Compound & Symmetry & Functional & Result \\
\hline
K$_{3}$Mn$_{2}$SnCl$_{9}$ & P$\bar{3}$m1 & r²SCAN+U+rVV10 & electron eff. mass (ab plane) 1.2 m_0; electron effective mass along c 1.1 m_0 \\
TiTa$_{4}$S$_{8}$ & P6$_{3}$/mmc & r²SCAN & magnetic moment 0.00 Bohr magnetons per atom \\